First-principles data

Task: estimate the DFT (r2SCAN) result for ScCu2 (space group P6/mmm).
Answer: unit cell volume 46.41 Å³, number of atoms in the cell 3 and volume per atom 15.47 Å³